Computed values

Na2NpSe3 (space group No. 12) was studied in r²SCAN+rVV10 shifted to the HSE06 gap, where its long-wavelength index of refraction equals 2.37, its optical dielectric constant equals 5.60, its refractive index at 589 nm equals 2.59, its optical birefringence (λ → ∞) equals 0.160, its optical anisotropy Δn (589 nm) equals 0.269 and its optical absorption edge at 1 μm⁻¹ (direct transitions only) equals 2.38 eV.

AgVS2 (space group No. 12) was studied in r²SCAN shifted to the HSE06 gap, where its long-wavelength index of refraction equals 3.16, its optical dielectric constant equals 9.99, its refractive index at 589 nm equals 3.90, its optical birefringence (λ → ∞) equals 0.138, its optical anisotropy Δn (589 nm) equals 1.079 and its optical absorption edge at 1 μm⁻¹ (direct transitions only) equals 1.57 eV.

KPrTe2 (space group No. 166) was studied in r²SCAN+rVV10 shifted to the HSE06 gap, where its long-wavelength index of refraction equals 2.50, its optical dielectric constant equals 6.25, its refractive index at 589 nm equals 2.83, its optical birefringence (λ → ∞) equals 0.179, its optical anisotropy Δn (589 nm) equals 0.331 and its optical absorption edge at 1 μm⁻¹ (direct transitions only) equals 2.66 eV.

LiRhS2 (space group No. 164) was studied in r²SCAN shifted to the HSE06 gap, where its long-wavelength index of refraction equals 3.19, its optical dielectric constant equals 10.2, its refractive index at 589 nm equals 4.04, its optical birefringence (λ → ∞) equals 0.409, its optical anisotropy Δn (589 nm) equals 0.330 and its optical absorption edge at 1 μm⁻¹ (direct transitions only) equals 2.20 eV.

Within r²SCAN+U shifted to the HSE06 gap, Mg30CrSnO32 (space group No. 123) is found to have a long-wavelength index of refraction of 1.77, an optical dielectric constant of 3.12, a refractive index at 589 nm of 1.80, an optical birefringence (λ → ∞) of 0.044, an optical anisotropy Δn (589 nm) of 0.065 and an Abbe value of 26.

Ba2CaUO6 (space group No. 14) was studied in r²SCAN shifted to the HSE06 gap + spin-orbit coupling, where its long-wavelength index of refraction equals 1.94, its optical dielectric constant equals 3.77, its refractive index at 589 nm equals 1.98, its optical birefringence (λ → ∞) equals 0.016, its optical anisotropy Δn (589 nm) equals 0.017 and its Abbe value equals 36.

ordered PbI1.5Br0.5 (space group No. 186) was studied in r²SCAN shifted to the HSE06 gap + spin-orbit coupling, where its long-wavelength index of refraction equals 2.50, its optical dielectric constant equals 6.27, its refractive index at 589 nm equals 2.84, its optical birefringence (λ → ∞) equals 0.093, its optical anisotropy Δn (589 nm) equals 0.214 and its optical absorption edge at 1 μm⁻¹ (direct transitions only) equals 2.23 eV.

Within r²SCAN+U shifted to the HSE06 gap, CeOF (space group No. 129) is found to have a long-wavelength index of refraction of 1.81, an optical dielectric constant of 3.26, a refractive index at 589 nm of 1.83, an optical birefringence (λ → ∞) of 0.041, an optical anisotropy Δn (589 nm) of 0.043 and an Abbe value of 38.

BaSrNI (space group No. 166) was studied in r²SCAN+rVV10 shifted to the HSE06 gap, where its long-wavelength index of refraction equals 2.27, its optical dielectric constant equals 5.15, its refractive index at 589 nm equals 2.44, its optical birefringence (λ → ∞) equals 0.032, its optical anisotropy Δn (589 nm) equals 0.036 and its optical absorption edge at 1 μm⁻¹ (direct transitions only) equals 2.55 eV.

Within r²SCAN+rVV10 shifted to the HSE06 gap, NaLaUS4 (space group Imma) is found to have a long-wavelength index of refraction of 2.21, an optical dielectric constant of 4.89, a refractive index at 589 nm of 2.51, an optical birefringence (λ → ∞) of 0.306, an optical anisotropy Δn (589 nm) of 0.668 and an optical absorption edge at 1 μm⁻¹ (direct transitions only) of 2.36 eV.

Ag2Nb4O7(SeO3)4 (space group No. 2) was studied in r²SCAN shifted to the HSE06 gap, where its long-wavelength index of refraction equals 2.06, its optical dielectric constant equals 4.22, its refractive index at 589 nm equals 2.12, its optical birefringence (λ → ∞) equals 0.064, its optical anisotropy Δn (589 nm) equals 0.069 and its Abbe value equals 22.

Sr5MnS6 (space group No. 12) was studied in r²SCAN+rVV10 shifted to the HSE06 gap, where its long-wavelength index of refraction equals 2.13, its optical dielectric constant equals 4.52, its refractive index at 589 nm equals 2.21, its optical birefringence (λ → ∞) equals 0.004, its optical anisotropy Δn (589 nm) equals 0.005 and its Abbe value equals 19.

Rb2NpI2Br4 (space group No. 12) was studied in r²SCAN+rVV10 shifted to the HSE06 gap, where its long-wavelength index of refraction equals 1.86, its optical dielectric constant equals 3.47, its refractive index at 589 nm equals 1.92, its optical birefringence (λ → ∞) equals 0.067, its optical anisotropy Δn (589 nm) equals 0.092 and its Abbe value equals 16.

CdTe (space group No. 61) was studied in r²SCAN+rVV10 shifted to the HSE06 gap, where its long-wavelength index of refraction equals 2.68, its optical dielectric constant equals 7.17, its refractive index at 589 nm equals 3.04, its optical birefringence (λ → ∞) equals 0.040, its optical anisotropy Δn (589 nm) equals 0.137 and its optical absorption edge at 1 μm⁻¹ (direct transitions only) equals 1.81 eV. In experiments on CdTe (phase not stated), the electronic permittivity is 7.21 (refractive index extrapolated to long wavelength, prism minimum deviation). In experiments on CdTe (zincblende, F-43m), the refractive index is 2.6 (infrared).

SeBrCl3 (space group No. 9) was studied in r²SCAN+rVV10 shifted to the HSE06 gap, where its long-wavelength index of refraction equals 2.32, its optical dielectric constant equals 5.40, its refractive index at 589 nm equals 2.50, its optical birefringence (λ → ∞) equals 0.144, its optical anisotropy Δn (589 nm) equals 0.168 and its Abbe value equals 9.4.

Within r²SCAN+rVV10 shifted to the HSE06 gap, K2Ce2US6 (space group No. 12) is found to have a long-wavelength index of refraction of 2.01, an optical dielectric constant of 4.05, a refractive index at 589 nm of 2.08, an optical birefringence (λ → ∞) of 0.190, an optical anisotropy Δn (589 nm) of 0.247 and an Abbe value of 14.

Within r²SCAN shifted to the HSE06 gap, Ba2GaNbO6 (space group No. 225) is found to have a long-wavelength index of refraction of 2.12, an optical dielectric constant of 4.50, a refractive index at 589 nm of 2.17, an Abbe value of 31, an optical absorption edge at 1 μm⁻¹ (direct transitions only) of 4.93 eV and a computed excess of the optical onset over the energy gap of 0.11 eV.

Within r²SCAN+rVV10 shifted to the HSE06 gap, BaSiP2 (space group I-42d) is found to have a long-wavelength index of refraction of 2.99, an optical dielectric constant of 8.96, a refractive index at 589 nm of 3.40, an optical birefringence (λ → ∞) of 0.318, an optical anisotropy Δn (589 nm) of 0.414 and an optical absorption edge at 1 μm⁻¹ (direct transitions only) of 2.36 eV.

Within r²SCAN+U shifted to the HSE06 gap, SrFeTi(PO4)3 (space group No. 161) is found to have a long-wavelength index of refraction of 1.77, an optical dielectric constant of 3.13, a refractive index at 589 nm of 1.81, an optical birefringence (λ → ∞) of 0.029, an optical anisotropy Δn (589 nm) of 0.028 and an Abbe value of 24.

TlBaSrYCu2O7 (space group Pm) was studied in r²SCAN shifted to the HSE06 gap, where its long-wavelength index of refraction equals 2.31, its optical dielectric constant equals 5.33, its refractive index at 589 nm equals 2.50, its optical birefringence (λ → ∞) equals 0.155, its optical anisotropy Δn (589 nm) equals 0.286 and its optical absorption edge at 1 μm⁻¹ (direct transitions only) equals 2.85 eV.

AuSbSe (space group No. 29) was studied in r²SCAN+rVV10 shifted to the HSE06 gap, where its long-wavelength index of refraction equals 4.16, its optical dielectric constant equals 17.3, its refractive index at 589 nm equals 4.53, its optical birefringence (λ → ∞) equals 0.847, its optical anisotropy Δn (589 nm) equals 1.985 and its optical absorption edge at 1 μm⁻¹ (direct transitions only) equals 0.90 eV.

pachnolite (NaCaAlF6·H2O) was studied in r²SCAN shifted to the HSE06 gap, where its long-wavelength index of refraction equals 1.42, its optical dielectric constant equals 2.01, its refractive index at 589 nm equals 1.42, its optical birefringence (λ → ∞) equals 0.017, its optical anisotropy Δn (589 nm) equals 0.017 and its Abbe value equals 120. Experimentally, it has a refractive index of 1.413 (pachnolite, single crystal, at 589 nm, optically anisotropic) and a size of the birefringence of 0.009 (pachnolite, single crystal, at 589 nm).

GdSI (space group No. 59) was studied in r²SCAN+rVV10 shifted to the HSE06 gap, where its long-wavelength index of refraction equals 2.16, its optical dielectric constant equals 4.68, its refractive index at 589 nm equals 2.27, its optical birefringence (λ → ∞) equals 0.092, its optical anisotropy Δn (589 nm) equals 0.114 and its Abbe value equals 15.

Sr2ScWO6 (space group No. 2) was studied in r²SCAN+U shifted to the HSE06 gap, where its long-wavelength index of refraction equals 2.19, its optical dielectric constant equals 4.79, its refractive index at 589 nm equals 2.32, its optical birefringence (λ → ∞) equals 0.038, its optical anisotropy Δn (589 nm) equals 0.140 and its optical absorption edge at 1 μm⁻¹ (direct transitions only) equals 2.47 eV.

Within r²SCAN+rVV10 shifted to the HSE06 gap, C13H15ClN2O4 (space group No. 2) is found to have a long-wavelength index of refraction of 1.85, an optical dielectric constant of 3.43, a refractive index at 589 nm of 2.05, an optical birefringence (λ → ∞) of 0.650, an optical anisotropy Δn (589 nm) of 1.062 and an optical absorption edge at 1 μm⁻¹ (direct transitions only) of 2.60 eV.

Within r²SCAN+rVV10 shifted to the HSE06 gap, K2MgUS4 (space group No. 10) is found to have a long-wavelength index of refraction of 2.12, an optical dielectric constant of 4.51, a refractive index at 589 nm of 2.24, an optical birefringence (λ → ∞) of 0.194, an optical anisotropy Δn (589 nm) of 0.322 and an optical absorption edge at 1 μm⁻¹ (direct transitions only) of 2.63 eV.

Na3Cd2TcO6 (space group No. 12) was studied in r²SCAN shifted to the HSE06 gap, where its long-wavelength index of refraction equals 2.47, its optical dielectric constant equals 6.11, its optical birefringence (λ → ∞) equals 0.879, its optical anisotropy Δn (589 nm) equals 2.083, its optical absorption edge at 1 μm⁻¹ (direct transitions only) equals 1.71 eV and its computed excess of the optical onset over the energy gap equals 0.09 eV.

Within r²SCAN+U shifted to the HSE06 gap, Sc2CrSbO8 (space group No. 65) is found to have a long-wavelength index of refraction of 2.44, an optical dielectric constant of 5.95, a refractive index at 589 nm of 2.99, an optical birefringence (λ → ∞) of 0.531, an optical anisotropy Δn (589 nm) of 1.095 and an optical absorption edge at 1 μm⁻¹ (direct transitions only) of 1.87 eV.

Within r²SCAN shifted to the HSE06 gap, NaLaTe2O8 (space group No. 82) is found to have a long-wavelength index of refraction of 1.88, an optical dielectric constant of 3.53, a refractive index at 589 nm of 1.92, an optical birefringence (λ → ∞) of 0.029, an optical anisotropy Δn (589 nm) of 0.029 and an Abbe value of 32.

C13H15BrO3 (space group P21) was studied in r²SCAN+rVV10 shifted to the HSE06 gap, where its long-wavelength index of refraction equals 1.71, its optical dielectric constant equals 2.93, its refractive index at 589 nm equals 1.75, its optical birefringence (λ → ∞) equals 0.082, its optical anisotropy Δn (589 nm) equals 0.095 and its Abbe value equals 25.

Within r²SCAN+rVV10 shifted to the HSE06 gap, RbSrScCl6 (space group No. 163) is found to have a long-wavelength index of refraction of 1.63, an optical dielectric constant of 2.66, a refractive index at 589 nm of 1.66, an optical birefringence (λ → ∞) of 0.016, an optical anisotropy Δn (589 nm) of 0.017 and an Abbe value of 38.

Within r²SCAN shifted to the HSE06 gap, K3CuH4 (space group No. 59) is found to have a long-wavelength index of refraction of 1.82, an optical dielectric constant of 3.32, a refractive index at 589 nm of 1.90, an optical birefringence (λ → ∞) of 0.031, an optical anisotropy Δn (589 nm) of 0.046 and an Abbe value of 13.